First-principles data

When Ni3Ge (Pmmn, no. 59) is calculated with r²SCAN, the energy above hull is 38 meV/atom, the cohesive energy is 4.67 eV/atom, the states at Fermi level is 0.57 per eV per atom, the unenhanced Sommerfeld coefficient is 5.32 mJ/(mol K²) and the density is 9.37 g/cm³.